Computed values

Tc2ThSi2 [I4/mmm] was studied in r²SCAN, where its unit cell volume (10 atoms) equals 177.9 Å³.
hexagonal Co2Ge [P63/mmc] was studied in HSE, where its unit cell volume (6 atoms) equals 65.87 Å³.